- LaAlO3 (LAO) (Cmcm), samarium atom occupying a lanthanum lattice site (Sm_La), reduced coordinates (0.33, 0, 0), position 8e: r2SCAN with HSE06 band edges (remark: 4f levels left out) transition level ε(0/1+) measured from the VBM 0.89 eV, donor ionization energy (0/1+) 5.19 eV
- Mg2SiO4 (magnesium orthosilicate) (Fd-3m), hydrogen interstitial (H_i): DFT-HSE06 transition level ε(1−/1+) measured from the VBM 4.93 eV, transition level ε(1−/1+) measured down from the CBM 2.06 eV
- glassy Hf33.33O66.67, iron interstitial (Fe_i), site-averaged: DFT-r2SCAN (remark: the same calculation in HSE06 failed its lab check; a learned potential made the glass) transition level ε(3+/4+) measured from the VBM 0.10 eV, transition level ε(2+/3+) measured from the VBM 1.42 eV, transition level ε(1+/2+) measured from the VBM 2.91 eV, transition level ε(0/1+) measured from the VBM 3.76 eV
- ZnHgMg2S4 (I-42m), lithium atom occupying a magnesium lattice site (Li_Mg): DFT-HSE06 transition level ε(1−/1+) measured from the VBM 0.77 eV, transition level ε(1−/1+) measured down from the CBM 2.02 eV
- SrAs2O6 (P-31m), fluorine atom occupying an oxygen lattice site (F_O): DFT-HSE06 (remark: further charges may be stable) transition level ε(1−/1+) measured from the VBM 4.47 eV, transition level ε(1−/1+) measured down from the CBM 1.12 eV
- 2H-tungsten disulfide (P63/mmc), rhenium–vacancy defect pair (Re_W–V_S): DFT-r2SCAN transition level ε(0/1+) measured from the VBM -0.01 eV, acceptor ionization energy (1−/0) 0.74 eV
- Zn2GeSiP4 (I-4), hydrogen interstitial (H_i): r2SCAN with HSE06 band edges transition level ε(1−/1+) measured from the VBM 1.25 eV, transition level ε(1−/1+) measured down from the CBM 0.64 eV
- stillwellite-type barium borophosphate, missing oxygen atom (V_O), at (x, y, z) = (0.96, 0, 1/6), Wyck. 3b: r2SCAN with HSE06 band edges (remark: further charges may be stable) transition level ε(0/2+) measured from the VBM 3.60 eV, transition level ε(0/2+) measured down from the CBM 3.93 eV
- CuAu-ordered AlInAs2 (P-4m2), arsenic self-interstitial (As_i): r2SCAN+rVV10 with HSE06 band edges transition level ε(0/1+) measured from the VBM 0.74 eV, donor ionization energy (0/1+) 0.79 eV, acceptor ionization energy (1−/0) 0.91 eV, transition level ε(1−/0) measured down from the CBM 0.61 eV
- hexagonal gallium nitride, carbon–fluorine defect pair (C_Ga–F_N): DFT-HSE06 (remark: the host may rearrange around C_Ga–F_N(-1); at or just beyond a band edge in HSE06) acceptor ionization energy (1−/0) 3.23 eV, transition level ε(1−/0) measured down from the CBM -0.03 eV
- pseudobrookite magnesium dititanate, chlorine atom occupying an oxygen lattice site (Cl_O), 8f lattice site located at 0, 0.05, 0.11: DFT-HSE06 (remark: further charges may be stable) transition level ε(0/1+) measured from the VBM 4.03 eV, donor ionization energy (0/1+) 0.45 eV
- Nb3TaLi4O12 (R3), chromium atom occupying a lithium lattice site (Cr_Li), site 3a: 0 0 0.5: DD-RSH-CAM (remark: further charges may be stable) transition level ε(1+/2+) measured from the VBM 5.05 eV
- alpha-lithium oxide, vanadium atom occupying a lithium lattice site: DD-RSH-CAM transition level ε(0/1+) measured from the VBM 6.81 eV, donor ionization energy (0/1+) 2.30 eV, acceptor ionization energy (1−/0) 7.95 eV, transition level ε(1−/0) measured down from the CBM 1.17 eV
- SnAgYS3 (Pnma), missing sulfur atom (V_S), on the 4c site with fractional coordinates (0.39, 0.25, 0.05): DFT-HSE06 (remark: further charges may be stable) transition level ε(0/2+) measured from the VBM 1.17 eV, transition level ε(0/2+) measured down from the CBM 0.64 eV
- InS (indium monosulfide) (Pnnm), selenium atom occupying a sulfur lattice site (Se_S): DFT-HSE06 transition level ε(0/2+) measured from the VBM 0.09 eV, transition level ε(0/2+) measured down from the CBM 2.11 eV
- Al7ScN8 (Cm), magnesium atom occupying an aluminum lattice site (Mg_Al), site 2a: 0.51 0 0.01: DFT-HSE06 (remark: further charges may be stable) acceptor ionization energy (1−/0) 0.82 eV, transition level ε(1−/0) measured down from the CBM 4.55 eV
- SrZrF6 (Cmme), Zr on Sr's site: DFT-HSE06 (remark: further charges may be stable) transition level ε(1+/2+) measured from the VBM 6.33 eV, transition level ε(1+/2+) measured down from the CBM 2.39 eV, transition level ε(0/1+) measured from the VBM 7.22 eV, donor ionization energy (0/1+) 1.50 eV
- Ag2BaO2 (I41/amd), barium antisite on the silver site (Ba_Ag): r2SCAN with HSE06 band edges transition level ε(1−/1+) measured from the VBM 2.81 eV
- Zn2As2O7 (zinc pyroarsenate) (C2/c), lithium atom occupying a zinc lattice site (Li_Zn), 8f lattice site located at 0.18, 0.31, 0.71: r2SCAN with HSE06 band edges (remark: further charges may be stable) acceptor ionization energy (1−/0) 1.25 eV, transition level ε(1−/0) measured down from the CBM 2.94 eV
- TaSr2N3 (C2/c), nitrogen self-interstitial (N_i): r2SCAN with HSE06 band edges (remark: further charges may be stable) transition level ε(0/1+) measured from the VBM 1.01 eV, donor ionization energy (0/1+) 2.50 eV, acceptor ionization energy (1−/0) 2.20 eV, transition level ε(1−/0) measured down from the CBM 1.31 eV
- BeSiAsP (Cc), beryllium antisite on the silicon site (Be_Si): r2SCAN with HSE06 band edges (remark: further charges may be stable) acceptor ionization energy (1−/0) 0.25 eV, transition level ε(1−/0) measured down from the CBM 1.46 eV, transition level ε(2−/1−) measured from the VBM 0.59 eV, transition level ε(2−/1−) measured down from the CBM 1.12 eV
- fresnoite (TiBa2Si2O8), missing oxygen atom (V_O), site 2a: 0 0 0.78: DFT-HSE06 (remark: further charges may be stable) transition level ε(1+/2+) measured from the VBM 3.78 eV, transition level ε(1+/2+) measured down from the CBM 2.07 eV, transition level ε(0/1+) measured from the VBM 4.83 eV, donor ionization energy (0/1+) 1.02 eV
- InSb2S4Cl (C2/m), oxygen atom occupying a chlorine lattice site (O_Cl): DFT-HSE06 acceptor ionization energy (1−/0) 0.01 eV, transition level ε(1−/0) measured down from the CBM 2.19 eV
- Hg2SrO2Cl2 (P21/c), nitrogen atom occupying an oxygen lattice site (N_O), reduced coordinates (0.33, 0.08, 1.0), position 4e: DFT-HSE06 transition level ε(2+/3+) measured from the VBM 0.45 eV, transition level ε(2+/3+) measured down from the CBM 2.63 eV, acceptor ionization energy (1−/0) 1.78 eV, transition level ε(1−/0) measured down from the CBM 1.30 eV
- Mg2SnGeN4 (Pmn21), Al on Sn's site: r2SCAN with HSE06 band edges (remark: further charges may be stable) acceptor ionization energy (1−/0) 0.97 eV, transition level ε(1−/0) measured down from the CBM 1.76 eV
- Ca8SrAs6 (R-3), missing calcium atom (V_Ca), on the 6c site with fractional coordinates (0, 0, 0.33): DFT-HSE06 acceptor ionization energy (1−/0) 0.04 eV, transition level ε(1−/0) measured down from the CBM 2.01 eV, transition level ε(2−/1−) measured from the VBM 0.16 eV, transition level ε(2−/1−) measured down from the CBM 1.89 eV
- Cu2ZnSiSe2S2 (C2), F on S's site: r2SCAN with HSE06 band edges transition level ε(1−/1+) measured from the VBM 1.45 eV, transition level ε(1−/1+) measured down from the CBM 0.61 eV
- MgZn4S5 (P3m1), Zn on S's site, site 1b at 1/3 2/3 0.82: r2SCAN with HSE06 band edges transition level ε(1+/2+) measured from the VBM 1.69 eV, transition level ε(1+/2+) measured down from the CBM 1.77 eV, transition level ε(0/1+) measured from the VBM 2.00 eV, donor ionization energy (0/1+) 1.45 eV, acceptor ionization energy (1−/0) 2.88 eV, transition level ε(1−/0) measured down from the CBM 0.57 eV
- Au3Y3Sb4 (I-43d), zirconium atom occupying an yttrium lattice site (Zr_Y): DFT-HSE06 (remark: further charges may be stable) transition level ε(0/1+) measured from the VBM 0.97 eV, donor ionization energy (0/1+) 0.00 eV
- GeSi3O8 (P3221), hydrogen interstitial (H_i): r2SCAN with HSE06 band edges transition level ε(1−/1+) measured from the VBM 4.59 eV, transition level ε(1−/1+) measured down from the CBM 2.38 eV
- glassy Y40O60, carbon interstitial (C_i), site-averaged: DFT-HSE06 (remark: this method failed its lab check; a learned potential made the glass) acceptor ionization energy (1−/0) 3.35 eV, transition level ε(1−/0) measured down from the CBM 1.81 eV, transition level ε(2−/1−) measured from the VBM 3.66 eV, transition level ε(2−/1−) measured down from the CBM 1.50 eV, transition level ε(3−/2−) measured from the VBM 4.35 eV, transition level ε(3−/2−) measured down from the CBM 0.80 eV
- Li2CN2 (lithium cyanamide) (I4/mmm), nitrogen self-interstitial (N_i): DFT-HSE06 transition level ε(0/1+) measured from the VBM 2.79 eV, donor ionization energy (0/1+) 2.10 eV, acceptor ionization energy (1−/0) 3.22 eV, transition level ε(1−/0) measured down from the CBM 1.67 eV, transition level ε(2−/1−) measured from the VBM 4.29 eV, transition level ε(2−/1−) measured down from the CBM 0.61 eV